Computed values

trisodium oxybromide antiperovskite by r2SCAN+rVV10 → volume of the conventional unit cell 91.80 Å³, number of formula units Z 1